C10H2F4O2S (P-1) | r2SCAN+rVV10 | unit cell volume (38 atoms) 429.4 Å³
Sr2TeBr2 (R-3m) | HSE06+D3 | unit cell volume (hexagonal axes, Z = 3) 565.1 Å³ | volume per atom 37.67 Å³
TaRhAu$_{2}$ intermetallic (I$\bar{4}$m2) | r²SCAN | cell volume (Z = 2) 129.0 Å³
molybdenum technetium bromide (MoTcBr$_{7}$) (P$\bar{1}$) | r2SCAN+rVV10 | unit-cell volume 508.0 Å³ | number of atoms in the cell 18
CdSiF$_{6}$ (R$\bar{3}$) | r2SCAN+D3(BJ)-ATM | cell volume (hexagonal axes) 288.6 Å³ | number of formula units Z 3 | volume per atom 12.03 Å³
antifluorite Na2Se (Fm-3m) | LDA | cell volume V (Z = 4) 294.6 Å³ | volume per atom 24.55 Å³
Ca$_{4}$SbBr$_{5}$ (C2/m) | r²SCAN | unit-cell volume (Z = 2) 671.1 Å³
ZnGeH$_{6}$ (Imma) | GGA-PBE | unit cell volume 409.9 Å³ | number of atoms in the cell 32 | volume per atom 12.81 Å³
Zr$_{2}$CO (R$\bar{3}$m) | r²SCAN | cell volume V (hexagonal axes) 151.9 Å³ | number of formula units Z 3 | volume per atom 12.66 Å³
La$_{3}$O$_{4}$Br (P4/mmm) | PET-MAD-S 1.6 (machine-learned potential) | unit-cell volume 157.9 Å³ | number of atoms in the cell 8 | volume per atom 19.74 Å³
potassium gold telluride (KAuTe) (F$\bar{4}$3m) | GGA-PBEsol | conventional cell volume (Z = 4) 339.6 Å³ | volume per atom 28.30 Å³
Sr$_{16}$Y$_{8}$Ta$_{7}$VO$_{48}$ (I4/m) | r²SCAN | unit cell volume (Z = 2) 2242 Å³
Nd2PdO4 (Cmce) | r²SCAN | unit cell volume 405.2 Å³ | number of atoms in the cell 28
tantalum titanium carbide (Ta$_{2}$TiC$_{3}$) (Immm) | MACE-MPA-0 (machine-learned potential) | unit-cell volume 130.1 Å³ | number of atoms in the cell 12
barium calcium zirconium oxide (BaCa$_{3}$Zr$_{4}$O$_{12}$) (P$\bar{4}$2m) | LDA | volume of the unit cell 262.0 Å³ | number of formula units Z 1
lithium magnesium tin selenide (Li$_{2}$MgSnSe$_{4}$) (I$\bar{4}$2m) | r2SCAN+rVV10 | cell volume (Z = 2) 402.6 Å³ | volume per atom 25.16 Å³
USbAs (P4/nmm) | GGA-PBE | unit cell volume 143.9 Å³ | number of formula units Z 2
ε-iron monosilicide (P2$_{1}$3) | GGA-PBEsol | volume of the unit cell 85.57 Å³ | number of formula units Z 4 | volume per atom 10.70 Å³
SnSi4C5 (R3m) | GFN1-xTB (tight binding) | unit cell volume (hexagonal axes) 349.5 Å³ | number of formula units Z 3 | volume per atom 11.65 Å³
MnFe3Co3 (Fmm2) | r²SCAN | volume of the unit cell (Z = 4) 326.6 Å³ | volume per atom 11.67 Å³
potassium hafnium chloride (KHfCl$_{3}$) (P6$_{3}$/mmc) | r²SCAN | conventional cell volume (10 atoms) 257.7 Å³
potassium ruthenium oxide (KRuO$_{3}$) (Pm$\bar{3}$m) | SevenNet-l3i5 (machine-learned potential) | volume of the unit cell (Z = 1) 60.97 Å³
Ag$_{9}$InAuBi intermetallic (P3m1) | PET-OMAD-S (machine-learned potential) | unit cell volume (12 atoms) 216.0 Å³
calcium indium arsenide (CaInAs) (P6$_{3}$/mmc) | LDA | unit-cell volume (6 atoms) 143.0 Å³